Computed values

Within r²SCAN, monoclinic BaSn2AsN (C2/m) is found to have a volume of the conventional unit cell of 566.4 Å³ and a number of formula units Z of 4.
Within MACE-MPA-0 (machine-learned potential), wolframite-type scandium orthoniobate is found to have a volume of the conventional unit cell of 144.8 Å³, a number of formula units Z of 2 and a volume per atom of 12.07 Å³.
hexagonal Ta2Rh2GaAl (P-6m2) was studied in HSE06, where its volume of the conventional unit cell (6 atoms) equals 90.19 Å³ and its volume per atom equals 15.03 Å³.
orthorhombic calcium zirconium trioxide was studied in GGA-PBEsol, where its volume of the conventional unit cell equals 254.4 Å³ and its number of formula units Z equals 4.
rhombohedral Ru2PtAl4 (R-3m) was studied in LAK, where its volume of the conventional unit cell (hexagonal axes) equals 317.5 Å³, its number of formula units Z equals 3 and its volume per atom equals 15.12 Å³.
Within r²SCAN, orthorhombic ZrTiSi3Se (Cmcm) is found to have a volume of the conventional unit cell of 399.4 Å³, a number of atoms in the cell of 24 and a volume per atom of 16.64 Å³.
Within WC, LiLa2O3H (Immm) is found to have a volume of the conventional unit cell (14 atoms) of 170.5 Å³.
Within HSE06, hexagonal Ba3Sr3Bi2N2 (P63/mmc) is found to have a volume of the conventional unit cell of 624.8 Å³, a number of formula units Z of 2 and a volume per atom of 31.24 Å³.
trigonal HfSeS (P3m1) was studied in r2SCAN+D4, where its volume of the conventional unit cell (3 atoms) equals 72.72 Å³ and its volume per atom equals 24.24 Å³.
CaMgY2 (P4/mmm) was studied in r2SCAN+SOC, where its volume of the conventional unit cell (4 atoms) equals 131.1 Å³ and its volume per atom equals 32.77 Å³.
Ba3Sr2Pb2Te4 (R-3m) was studied in optB86b-vdW, where its volume of the conventional unit cell (hexagonal axes) equals 1291 Å³ and its number of atoms in the cell equals 33.
Within MACE-MPA-0 (machine-learned potential), rock-salt yttrium monoarsenide is found to have a volume of the conventional unit cell of 199.6 Å³ and a number of atoms in the cell of 8.
monoclinic Y2TaNbO8 (C2) was studied in r²SCAN, where its volume of the conventional unit cell (24 atoms) equals 295.1 Å³ and its volume per atom equals 12.30 Å³.
Within GGA-PBE, rhombohedral CdZn4S4Se (R3m) is found to have a volume of the conventional unit cell (hexagonal axes) of 657.4 Å³ and a number of formula units Z of 3.
Within r²SCAN, orthorhombic Ru6Co6Cu3Ni (Fmm2) (remark: doubtful) is found to have a volume of the conventional unit cell (64 atoms) of 780.2 Å³.
CeIn2GaBr6 (P21/c) was studied in r2SCAN+U, where its volume of the conventional unit cell (20 atoms) equals 710.4 Å³.
cubic Ca4PoTe3 (Pm-3m) was studied in r²SCAN, where its volume of the conventional unit cell equals 264.6 Å³, its number of atoms in the cell equals 8 and its volume per atom equals 33.08 Å³.
Within r²SCAN, tetragonal Pb2OF2 (P42/nmc) is found to have a volume of the conventional unit cell of 384.8 Å³, a number of atoms in the cell of 20 and a volume per atom of 19.24 Å³.
Within GGA-PBE, tetragonal RbMgP (P4/nmm) is found to have a volume of the conventional unit cell of 164.2 Å³ and a number of atoms in the cell of 6.
trigonal SrTlO6Br (P312) was studied in optB88-vdW, where its volume of the conventional unit cell equals 137.3 Å³, its number of atoms in the cell equals 9 and its volume per atom equals 15.25 Å³.
monoclinic ScAl3B4O12 (C2) was studied in r²SCAN, where its volume of the conventional unit cell (40 atoms) equals 313.6 Å³ and its volume per atom equals 7.840 Å³.
Within r²SCAN, trigonal Cs3Pb2MgF9 (P-3m1) is found to have a volume of the conventional unit cell (15 atoms) of 288.2 Å³.
Within GGA-PBEsol, BaSrTi2O6 (Pmm2) is found to have a volume of the conventional unit cell (10 atoms) of 122.5 Å³ and a volume per atom of 12.25 Å³.
Within BLYP, trigonal Hf2Zr2As (P-3m1) is found to have a volume of the conventional unit cell (5 atoms) of 115.4 Å³.
Within r2SCAN+U, Ca2NiMnO6 (P312) is found to have a volume of the conventional unit cell (Z = 1) of 124.3 Å³.
tetragonal Mn8Co13As8 (I-4m2) was studied in r²SCAN, where its volume of the conventional unit cell equals 719.2 Å³, its number of formula units Z equals 2 and its volume per atom equals 12.40 Å³.
tetragonal SrIn2Se4 (I422) was studied in r²SCAN, where its volume of the conventional unit cell equals 415.3 Å³ and its number of formula units Z equals 2.
monoclinic BiIn2SbTe6 (Pm) was studied in HSE06+D3, where its volume of the conventional unit cell (10 atoms) equals 323.1 Å³ and its volume per atom equals 32.31 Å³.
Within r²SCAN, SnHg2ZnTe4 (Pmm2) is found to have a volume of the conventional unit cell of 285.7 Å³ and a number of atoms in the cell of 8.
Co6H (R-3m) was studied in r²SCAN, where its volume of the conventional unit cell (hexagonal axes) equals 199.7 Å³ and its number of formula units Z equals 3.
Within r²SCAN, orthorhombic Ti3P2 (Pnma) is found to have a volume of the conventional unit cell (Z = 4) of 302.0 Å³ and a volume per atom of 15.10 Å³.
rhombohedral Ga6AsSb5 (R3) was studied in PET-OMAD-S (machine-learned potential), where its volume of the conventional unit cell (hexagonal axes) equals 987.4 Å³, its number of formula units Z equals 3 and its volume per atom equals 27.43 Å³.